First-principles data

formula; space group; expt.; functional; remark; enthalpy of formation [eV atom⁻¹]
KGe5Br11; C2/m; -; r²SCAN+rVV10; -; -0.66
IrAsP; P2_1; -; r2SCAN; -; -0.68
CaKClBr2; Cmcm; -; PET-OMat-S (machine-learned potential); -; -2.20
nickel monoaluminide (NiAl); C2/m; NiAl (Pm-3m): formation enthalpy -118.4 kJ/mol; PBEsol; -; -0.60
Al4ThC4; I4/m; -; r2SCAN; -; -0.33
Al2MgSe4; R-3m; -; PBEsol+D3; -; -0.97
Ag3Pt; Pm-3m; -; HSE06; doubtful: it includes the strain energy of another functional's geometry; -0.03
Hf3SeS; Cmcm; -; PBEsol; -; -1.08
Mg3AlB8; P6/mmm; -; HSE06; -; -0.14
AlMn4Ti3; P4/mmm; -; r2SCAN; -; -0.19
Ir2TiZrCa; I-4m2; -; r2SCAN; -; -0.76
HgPd2MgSr; I-4m2; -; HSE06; -; -0.65